Computed values

With PET-OMat-S (machine-learned potential), we obtain for Pd (space group Fm-3m) a conventional cell volume of 61.31 Å³ and a number of atoms in the cell of 4. Calculations on manganese gold silicide (MnAuSi2) (space group Pmmn, No. 59) with DFT-r2SCAN yield a conventional cell volume of 1057 Å³, a number of atoms in the cell of 80 and a volume per atom of 13.21 Å³.